DFT results

Task: estimate the HSE06 hybrid DFT result for Bi2O2S (C2/c).
Answer: calculated E_g (direct) 2.24 eV, calculated band gap including spin-orbit coupling 1.83 eV and calculated smallest direct gap including spin–orbit coupling (SOC) 1.90 eV

Q: What does r2SCAN meta-GGA give for the (130) Ir4LaB4 surface (P42/n) (B termination above B and Ir)?
A: The B surface-atom displacement along the outward normal, referenced to the slab center is -0.30 Å.

Q: What does EV93 give for BaSrRhH5 (Imm2) (-2.4% uniaxial strain along [100]) (remark: doubtful)?
A: The electron effective mass m* is 0.76 m_e.

Task: estimate the r²SCAN+rVV10 with HSE06 band edges result for a PtSn(10-11)/BaHI(001) Schottky contact (remark: this method failed a lab check: a barrier's change between two metals on one substrate).
Answer: n-type Schottky barrier 1.68 eV and p-type Schottky barrier 1.81 eV

Q: What does r²SCAN+rVV10 shifted to the HSE06 gap give for BaSeS2 (C2/c)?
A: The calculated absorption onset energy minus bandgap is 0.40 eV, the photon energy hν at the 10 per micron onset of direct absorption is 3.18 eV, the α_dir(589 nm) is 1.1 per μm and the ideal solar cell efficiency for a 0.5 μm thick absorber with direct absorption only is 15.7 %.

Q: What does r2SCAN meta-GGA give for the Hf2Ga3/Si(100) interface?
A: The γ_int is 0.86 J/m^2.

Task: estimate the r²SCAN+rVV10 result for TiRb2TeSeS (C2/m).
Answer: nearest-neighbour bond length d(Ti–S) 2.19 Å, nearest-neighbour bond length d(Ti–Se) 2.46 Å, nearest-neighbour bond length d(Ti–Te) 2.56 Å and nearest-neighbour bond length d(Rb–S) 3.28 Å

Task: estimate the r2SCAN meta-GGA result for SrP8N14 (Cmcm).
Answer: average vibrational frequency of the strontium atoms 113 cm-1, average vibrational frequency of the phosphorus atoms 589 cm-1 and average vibrational frequency of the nitrogen atoms 674 cm-1

Task: estimate the r²SCAN+U result for NiLa2O5 (Pc).
Answer: average volume per atom 13.2 Å³ per atom

Q: What does HSE06 + SOC give for the junction between GaAs and GaP0.375As0.625 (substrate: GaAs(001))?
A: The conduction band offset ΔE_c (positive if lower in GaAs) is 0.196 eV, the valence band offset ΔE_v (positive if lower in GaP0.375As0.625) is 0.105 eV, the calculated band gap E_g of GaAs is 1.304 eV and the calculated band gap E_g of GaP0.375As0.625 is 1.605 eV.

Task: estimate the the study of adsorption in HSE06 (starting from r²SCAN's structures) result for the (210) FeB-type hafnium monosilicide surface.
Answer: E_ads(H) from HSE06 -0.16 eV, OH adsorption energy (HSE06) -1.10 eV and HSE06-calculated ΔE_H* − ΔE_OH* 0.95 eV

Q: What does r²SCAN + SOC give for FeMo2W (Cmmm)?
A: The Fe orbital moment for magnetization along the a axis is 0.080 Bohr magnetons and the molybdenum orbital moment m_orb for S ∥ c is 0.002 Bohr magnetons.